Computed values

Tb on GaSb(001) by r2SCAN -> interface energy -2.83 J/m²
rhombohedral ZrSiC2 in R3m, rhombohedral by PBEsol (remark: doubtful: the cell is unstable against strain in DFT) -> elastic constant C11 282.6 GPa, elastic constant C12 93.04 GPa, elastic constant C13 96.62 GPa, elastic constant C33 362.5 GPa, elastic constant C44 -18.23 GPa
tetragonal MoZnSr2O6, p-type conduction by HSE06 with spin–orbit coupling -> Seebeck coefficient at 600 K (doping 1e+18 per cm³) 811 μV/K, Seebeck coefficient at 600 K (doping 1e+19 per cm³) 613 μV/K, Seebeck coefficient at 600 K (doping 1e+20 per cm³) 415 μV/K, Seebeck coefficient at 600 K (doping 1e+21 per cm³) 222 μV/K
SrGe2 in R-3m by r2SCAN -> daylight through a 10 nm film 22 %, width of hyperbolic range 0.13 eV, mean interband ε2 from 800 to 2500 nm 3.3
BaCaZnP2 in Cmc21 by r2SCAN+rVV10 shifted to the HSE06 gap -> refractive index at 589 nm (along a) 3.39, refractive index at 589 nm (along b) 3.44, refractive index at 589 nm (along c) 3.24
monoclinic Mo3Nb4Ta4 in C2/m, monoclinic by r2SCAN -> formation energy -0.07 eV/atom
orthorhombic AlScZnS4 in Imma, orthorhombic by r2SCAN -> field gradient Vzz (Zn) 0.41 ×10²¹ V/m², field gradient's asymmetry (Zn) 0.04, quadrupole coupling size (Zn) 1.20 MHz, highest NQR line (Zn) 0.360 MHz, field gradient Vzz (Sc) 0.94 ×10²¹ V/m², field gradient's asymmetry (Sc) 0.65
orthorhombic Zn2BeTe3 in Imm2, orthorhombic by HSE12 -> calculated smallest direct gap 3.081 eV
C13H6F5N in P-1 by r2SCAN+rVV10 -> field gradient Vzz (N) -9.83 ×10²¹ V/m², field gradient's asymmetry (N) 0.32, quadrupole coupling size (N) 4.86 MHz, highest NQR line (N) 4.04 MHz
tetragonal Cr3N2 in I4/mmm, tetragonal by r2SCAN -> elastic constant (C11) 438 GPa, elastic constant (C12) 106 GPa, elastic constant (C13) 48.3 GPa, elastic constant (C33) 412 GPa, elastic constant (C44) 103 GPa, elastic constant (C66) 192 GPa
monoclinic Mn2MgCaO4 in Pc, monoclinic by r2SCAN, with HSE06's ε∞ -> largest coupling of a longitudinal thickness vibration 16.9 %, largest longitudinal piezoelectric voltage coefficient 232.1 mV m/N, largest harvesting figure e31,f²/ε 29.6 GPa, largest coupling of a shear thickness vibration 31.8 %
orthorhombic Zr2As2SeS in Imm2, orthorhombic by r2SCAN -> permittivity at 633 nm (ε1) 8.2, permittivity at 633 nm (ε2) 18
orthorhombic BaTeS2 in Imm2, orthorhombic, p-type conduction by HSE06 with spin–orbit coupling -> Seebeck coefficient at 900 K (doping 1e+18 per cm³) 619 μV/K, Seebeck coefficient at 900 K (doping 1e+19 per cm³) 422 μV/K, Seebeck coefficient at 900 K (doping 1e+20 per cm³) 236 μV/K, Seebeck coefficient at 900 K (doping 1e+21 per cm³) 108 μV/K
triclinic Cu2AgCl6 in P-1, triclinic by r2SCAN+U+rVV10 -> volume 22.2 Å³/atom
orthorhombic In2Ba5Se8 in Fmm2, orthorhombic by r2SCAN -> density 4.91 g/cm³, energy above competing phases 89 meV/atom, cohesive energy 4.13 eV/atom
cubic Ta3Zr3N in Fd-3m, cubic by r2SCAN -> formation energy -0.51 eV/atom
tetragonal Sn4In15Ca in P4/mmm, tetragonal by r2SCAN -> mean Bader basin volume (Ca) 15.0 Å³, mean Bader basin volume (In) 26.8 Å³, mean Bader basin volume (Sn) 28.9 Å³
rhombohedral Fe9Hf2Y in R-3m, rhombohedral by r2SCAN -> magnetisation 1.23 T, spin polarisation at Fermi level -30 %
Ag7In2Ga2Sn in Cmmm, Pt substituting for Ag (next to 8 Ag and 4 Sn), 1 in 14 by PBEsol -> substitution energy -0.34 eV
tetragonal V5Ge3 in I4/mcm, tetragonal, (112)-oriented surface by r2SCAN -> surface energy 1.89 J/m2
Ca3Ni8Ag in R3m by r2SCAN with spin–orbit coupling -> magnetic anisotropy constant 0.056 MJ/m³, magnetic anisotropy energy 0.0075 meV per magnetic atom, spin magnetisation 0.16 T
Ca3Ni2In5 in P4/mbm by r2SCAN -> absorption of a small sphere in water (400 to 700 nm) 19 μm²/μm³, absorption of a small sphere in water (700 to 1350 nm) 5.1 μm²/μm³
trigonal ReZrS2Te2 in P3m1, trigonal by rev-vdW-DF2 -> lowest optical phonon at the zone centre (negative if imaginary) 17.74 cm⁻¹
Cu2ZnSn0.25Ge0.75S4 in Pmn21, orthorhombic, disordered solid solution by r2SCAN -> mean nearest neighbour distances (Sn–S) 2.42 Å, mean nearest neighbour distances (Ge–S) 2.26 Å
MoWSi4 in Cmmm by PET-MAD-S 1.6 (machine-learned potential) -> shear modulus (Hill average) 175.7 GPa, Young's modulus (Hill average) 406.6 GPa, Poisson's ratio (Hill average) 0.157, longitudinal speed of sound in a polycrystal 7.272 km/s, transverse speed of sound in a polycrystal 4.639 km/s, elastic Debye temperature 640.9 K
tetragonal Pt2EuSi2 in P4/nmm, tetragonal, neutral Pt monovacancy (V(Pt)), Wyckoff position 2a at (0.75, 0.25, 0), Pt-rich limit by r2SCAN -> unrelaxed formation energy 2.07 eV, change of net moment 0.0 μB
tetragonal Y5P4S in I4/m, tetragonal by r2SCAN -> superconducting temperature at other mu star (0.10) 0.00 K, superconducting temperature at other mu star (0.16) 0.00 K
BiAuO2 in P21/m, at 300 K by r2SCAN+rVV10 -> median free path (heat carriers) 43 nm, median speed (heat carriers) 1.7 km/s, median lifetime (heat carriers) 22 ps
orthorhombic BiLa5Se4 in Immm, orthorhombic by r2SCAN+rVV10 -> absorption of a small sphere in water (400 to 700 nm) 18 μm²/μm³, absorption of a small sphere in water (700 to 1350 nm) 23 μm²/μm³
orthorhombic BiAsSe in Pnma, orthorhombic, T = 600 K by r2SCAN+rVV10 -> median speed (heat carriers along the worst direction) 1.0 km/s, median lifetime (heat carriers along the worst direction) 16 ps
trigonal Pt2SrO6 in P-31m, trigonal by PET-OMat-S (machine-learned potential) -> lowest optical phonon at the zone centre (negative if imaginary) 111.8 cm⁻¹
monoclinic iron(II) hydroxychloride in C2/m, monoclinic by r2SCAN+U -> field gradient Vzz (Cl) 1.68 ×10²¹ V/m², field gradient's asymmetry (Cl) 0.05, quadrupole coupling size (Cl) 3.32 MHz, highest NQR line (Cl) 1.66 MHz